Computed values

[PET-OMAD-S (machine-learned potential)] rhombohedral Al5In2P6As (space group R3m, no. 160): volume of the conventional unit cell (hexagonal axes) = 929.8 Å³, number of atoms in the cell = 42
[PBEsol] AgNi3In2 (space group P-6m2): volume of the conventional unit cell (Z = 1) = 97.59 Å³
[r²SCAN] orthorhombic Gd3B2N4 (space group Immm, no. 71): volume of the conventional unit cell = 222.8 Å³, number of atoms in the cell = 18
[PBEsol] Ga3NPAs (space group Imm2): volume of the conventional unit cell = 210.8 Å³, number of formula units Z = 2, volume per atom = 17.56 Å³
[N12] monoclinic MnAg2MgO4 (space group P2/m, no. 10): volume of the conventional unit cell (8 atoms) = 92.60 Å³, volume per atom = 11.58 Å³
[PBEsol] rhombohedral TiLa2BaO6 (space group R3, no. 146): volume of the conventional unit cell (hexagonal axes) = 470.8 Å³, number of atoms in the cell = 30, volume per atom = 15.69 Å³
[r²SCAN] orthorhombic PdLi2H4 (space group Cmce, no. 64): volume of the conventional unit cell (28 atoms) = 257.6 Å³
[MACE-MPA-0 (machine-learned potential)] cubic ZrCoCe2O6 (space group Fm-3m, no. 225): volume of the conventional unit cell (Z = 4) = 525.6 Å³
[r²SCAN] tetragonal Pt9Ti2Hf (space group P4/mmm, no. 123): volume of the conventional unit cell = 184.9 Å³, number of atoms in the cell = 12, volume per atom = 15.41 Å³
[SevenNet-l3i5 (machine-learned potential)] monoclinic Pt2Sr2Si3Ge3 (space group C2, no. 5): volume of the conventional unit cell = 402.1 Å³, number of atoms in the cell = 20, volume per atom = 20.11 Å³
[GFN1-xTB (tight binding)] trigonal AlGaP2 (space group P3m1, no. 156): volume of the conventional unit cell (8 atoms) = 175.6 Å³
[r2SCAN+U] orthorhombic FeMnF5 (space group Pmma, no. 51): volume of the conventional unit cell (14 atoms) = 186.1 Å³
[GFN1-xTB (tight binding)] tetragonal V3HfN4 (space group I4/mmm, no. 139): volume of the conventional unit cell = 136.5 Å³, number of formula units Z = 2
[PBE] tetragonal RbIO4 (space group I41/a, no. 88): volume of the conventional unit cell (24 atoms) = 497.3 Å³, volume per atom = 20.72 Å³
[HISS] Pb3HgSSe3 (space group Cm): volume of the conventional unit cell = 465.8 Å³, number of atoms in the cell = 16
[r²SCAN] tetragonal W3Si4 (space group I4/mmm, no. 139): volume of the conventional unit cell (Z = 2) = 192.4 Å³
[r2SCAN+SOC] tetragonal Al8Rh (space group I4/mmm, no. 139): volume of the conventional unit cell (Z = 2) = 275.0 Å³
[SevenNet-l3i5+D3(BJ) (machine-learned potential)] tetragonal AgRbO (space group P4/nmm, no. 129) (remark: doubtful: it relaxed to a cell whose proportions differ from the given one's by over 8%): volume of the conventional unit cell = 145.1 Å³, number of atoms in the cell = 6
[r²SCAN] tetragonal LaCaSe2 (space group P4/mmm, no. 123): volume of the conventional unit cell (Z = 1) = 109.9 Å³, volume per atom = 27.47 Å³
[PBE] cubic W (space group Fm-3m, no. 225): volume of the conventional unit cell = 65.93 Å³, number of atoms in the cell = 4
[PET-OMat-S (machine-learned potential)] Sn2PbCdSe4 (space group Cmmm): volume of the conventional unit cell (Z = 2) = 437.1 Å³
[r2SCAN+rVV10] cinnabar-type HgSe: volume of the conventional unit cell (6 atoms) = 158.3 Å³
[r2SCAN+D3(BJ)] monoclinic SnHf2S2Se4 (space group Cm, no. 8): volume of the conventional unit cell = 445.5 Å³, number of formula units Z = 2
[r2SCAN+U] Ba2V3O9 (space group P21): volume of the conventional unit cell (28 atoms) = 418.3 Å³, volume per atom = 14.94 Å³